Crystal & Space group & Case & Theory & Remark & Result \\
\hline
ordered Hf0.5Zr0.5GeO4 & I-4m2, #119 & -0.8% equibiaxial strain in (100) & r²SCAN & - & length of lattice vector c 6.216 Å; crystallographic density D_x 6.499 g/cm³; average nearest-neighbour interatomic distance 1.797 Å; minimum first-shell distance around Ge 1.735 Å; largest Ge–ligand distance in the first coordination shell 1.737 Å; perpendicular strain ε_⊥ along the (100) normal 0.487 % \\
In3Co3Pd2 & P-62m, #189 & - & r²SCAN & doubtful & length of lattice vector c 3.835 Å \\